Calculated properties

MACE-MPA-0 (machine-learned potential) run on CdInCsBr6 (P312) finished: formation enthalpy = -1.26 eV per atom
r2SCAN+rVV10 run on TlInSiF6 (Fmm2) finished: formation enthalpy = -2.82 eV per atom
HSE run on SnHf3 (Pm-3m) finished: formation enthalpy = -0.25 eV per atom
r2SCAN+rVV10 run on C10H4Cl4N2O2 (C2/c) finished: formation enthalpy = -0.19 eV per atom
SevenNet-l3i5 (machine-learned potential) run on Sn2Co2Sr (I4/mmm) finished: formation enthalpy = -0.23 eV per atom
rev-vdW-DF2 run on SbSe2 (P-3m1) finished: formation enthalpy = -0.16 eV per atom
r²SCAN run on Sn3Co2La7 (Cmmm) finished: formation enthalpy = -0.50 eV per atom
r²SCAN run on PdLi2H2 (I4/mmm) finished: formation enthalpy = -0.46 eV per atom
r²SCAN run on WNb6 (R-3) finished: formation enthalpy = -0.01 eV per atom
r2SCAN+rVV10 run on Y4Te3Se4 (C2/m) finished: formation enthalpy = -1.83 eV per atom
OFR2 run on Hf2Pd2Ni2ZnGa (P-4m2), 2 + 2 superlattice finished: formation enthalpy = -0.57 eV per atom
r²SCAN run on IrMo4Nb5 (P4/mmm) finished: formation enthalpy = -0.21 eV per atom
r²SCAN run on Dy2Te4O11 (C2/c) finished: formation enthalpy = -2.01 eV per atom
PET-OMat-S+D3(BJ) (machine-learned potential) run on MgSr5N2Sb2 (I4/mmm) finished: formation enthalpy = -0.97 eV per atom
GGA-PBEsol run on NbNi2 (Cmcm) finished: formation enthalpy = -0.27 eV per atom
r²SCAN run on PdCaAs2 (Cmcm) finished: formation enthalpy = -0.80 eV per atom